DFT results

Sn2NbS6 in P-31m, no. 162
functional: PBEsol+DMFT
γ: 6.264 mJ/(mol K²)

Pt3FeCe2Si4 in P-4m2, no. 115
functional: r²SCAN
E_above_hull: 0.0 meV/atom
cohesive energy: 5.86 eV atom⁻¹
total density of states (TDOS) at E_F: 0.55 per eV per atom
bare Sommerfeld coefficient: 13.1 mJ/(mol K²)
volumetric mass density: 9.80 g/cm³
energy of formation including the spin-orbit interaction: -1.028 eV atom⁻¹

ZnRh2Hf2 in Immm, no. 71
functional: PBEsol+DMFT
γ: 8.510 mJ/(mol K²)

HfNa2Si2O7 in P-1, no. 2
functional: r²SCAN
heat capacity at 50 K and constant volume: 35 J/(mol K)
heat capacity at 100 K and constant volume: 94 J/(mol K)
heat capacity at 200 K and constant volume: 169 J/(mol K)
heat capacity at 298 K and constant volume: 211 J/(mol K)
heat capacity at 600 K and constant volume: 266 J/(mol K)
heat capacity at 1000 K and constant volume: 286 J/(mol K)

RhCaSr3O6 in R-3c, no. 167
functional: r²SCAN
heat capacity at 50 K and constant volume: 36 J/(mol K)
heat capacity at 100 K and constant volume: 106 J/(mol K)
heat capacity at 200 K and constant volume: 191 J/(mol K)
heat capacity at 298 K and constant volume: 229 J/(mol K)
heat capacity at 600 K and constant volume: 262 J/(mol K)
heat capacity at 1000 K and constant volume: 270 J/(mol K)

TlTa2S4 in Imm2
functional: r²SCAN
E_above_hull: 0.0 meV/atom
cohesive energy: 5.41 eV atom⁻¹
total density of states (TDOS) at E_F: 0.31 per eV per atom
bare Sommerfeld coefficient: 5.18 mJ/(mol K²)
volumetric mass density: 7.26 g/cm³
energy of formation including the spin-orbit interaction: -1.127 eV atom⁻¹

Ga4Zn3PtBa2 in P-4m2, no. 115
functional: r²SCAN
E_above_hull: 59 meV/atom
cohesive energy: 3.03 eV atom⁻¹
total density of states (TDOS) at E_F: 0.41 per eV per atom
bare Sommerfeld coefficient: 9.6 mJ/(mol K²)
volumetric mass density: 7.20 g/cm³
energy of formation including the spin-orbit interaction: -0.474 eV atom⁻¹

ZrPu2Cs3S6 in C2/m, no. 12
functional: r2SCAN+rVV10
E_above_hull: 30 meV/atom
cohesive energy: 4.73 eV atom⁻¹
total density of states (TDOS) at E_F: 0.44 per eV per atom
bare Sommerfeld coefficient: 12.4 mJ/(mol K²)
volumetric mass density: 5.69 g/cm³
energy of formation including the spin-orbit interaction: -1.864 eV atom⁻¹